Computed values

Compound	Space group	Functional	Longest center-to-vertex distance in the Se coordination polyhedron [Å]
ordered ZnS0.25Se0.5Te0.25	Pmm2, No. 25	GGA-PBEsol	2.460